Calculated properties

InMg2CuSe4 (No. 8), holes | HSE06 + SOC | Seebeck coefficient (1e+18 cm⁻³ doping, 900 K): 647 μV/K | Seebeck coefficient (1e+19 cm⁻³ doping, 900 K): 503 μV/K | Seebeck coefficient (1e+20 cm⁻³ doping, 900 K): 308 μV/K | Seebeck coefficient (1e+21 cm⁻³ doping, 900 K): 130 μV/K